1. orthorhombic Ti3InN [Cmcm], (011) surface plane: r²SCAN surface energy σ 1.81 J/m2
2. Mg2STe [R3m], +3% biaxial strain in the (0001) plane: r²SCAN lattice constant a 4.397 Å, unit cell dimension c 20.66 Å, crystallographic density D_x 2.999 g cm⁻³, avg. NN distance r_NN 2.561 Å, min. Te–1NN distance 2.749 Å, distance from tellurium to the furthest atom in its first coordination sphere 2.792 Å
3. trigonal ordered In0.25Ga0.5Al0.25As [P3m1]: PBEsol enthalpy of formation -0.29 eV per atom
4. monoclinic V2MoF8 [C2/m]: r2SCAN+U stiffness coefficient c11 144 GPa, stiffness coefficient c12 42.7 GPa, stiffness coefficient c13 44.4 GPa, stiffness coefficient c22 197 GPa, stiffness coefficient c23 42.1 GPa, stiffness coefficient c33 151 GPa
5. Hg3PaSe2Br6 [C2/m]: r2SCAN+rVV10 energy above the convex hull 75 meV per atom, E_coh 2.83 eV per atom, crystallographic density D_x 6.10 g cm⁻³, ΔE_f with SOC -0.889 eV per atom
6. triclinic C10H6CoN6NaO8 [P-1]: r2SCAN+rVV10 shifted to the HSE06 gap E_onset (direct absorption, α = 1/μm) 3.82 eV, calculated energy difference ΔE (absorption onset minus band gap) 0.10 eV, E_onset (direct absorption, α = 10/μm) 3.94 eV, direct absorption coefficient at 589 nm 0.00 per μm, ideal PCE at 0.5 μm absorber thickness (direct transitions only) 0.3 %
7. hexagonal ordered Mg2IrGe0.5Si0.5 [P-6m2], (11-20) surface plane, 4.2 Å thin film: PBEsol average DOS within approximately ±0.2 eV of the Fermi level 0.691 states/eV per atom
8. orthorhombic NbV2C [Cmcm]: r²SCAN cell volume per atom 11.8 Å3/atom
9. Si→Bi substitution at the MoSi2(001)/Si(110) junction interface, 1.59×10¹⁴ cm⁻²: r²SCAN (remark: the contact is strongly strained; the reference site may not be converged; an idealized interface; this method failed its lab check) segregation energy relative to bulk silicon -1.05 eV, impurity segregation energy (interface minus bulk MoSi2) -2.86 eV, solute partitioning energy from silicon into MoSi2 1.81 eV
10. tantalum on top of H-terminated diamond (111): r2SCAN with HSE06 band edges (remark: this method failed its lab check) n-type Schottky barrier 4.77 eV, p-type Schottky barrier 0.53 eV
11. tetragonal Ni4Rh5 [I4/mmm]: r²SCAN saturation magnetic polarisation J_s 0.78 T, Fermi-level spin polarization -34 %
12. triclinic SbPS4 [P-1], S vacancy, 2i position, fractional coordinates 0.2, 0.87, 0.75: r2SCAN+rVV10 with HSE06 band edges (remark: further charges may be stable) zero-phonon line for electron capture in charge state +2 1.73 eV, lattice reorganization energy λ (e⁻ capture, initial q = +2) 0.87 eV, mean energy of the phonons coupled to electron capture by a center of charge +2 18 meV, Huang–Rhys factor (lower bound) for electron capture in the +2 charge state 49.7, classical electron capture barrier for charge state +2 0.21 eV, PL band maximum ħω_max for radiative capture of a CBM electron in charge state +2 0.86 eV
13. tetragonal PdPt3 [I4/mmm]: r2SCAN with spin–orbit coupling net spin magnetization 0.26 T
14. hexagonal NdPO4: r²SCAN (remark: 4f levels left out) energy above the convex hull 35 meV per atom, crystallographic density D_x 4.26 g cm⁻³; vs experiment: NdPO4 (monazite, P21/c): density 5.43 g/cm³ (natural mineral, calculated from cell)
15. GeNF [Cmc21]: r2SCAN and r2SCAN+rVV10 electronic dielectric constant 3.37, vibrational part of the static dielectric constant 3.43, RI 1.84, birefringence δ 0.284, sub-gap reflectivity R 0.087, α_el 4.00 Å³ per formula unit
16. orthorhombic ScZr5In2 [Pbam]: r²SCAN real permittivity ε′ at 633 nm -6.4, imaginary relative permittivity (2nk) at 633 nm 21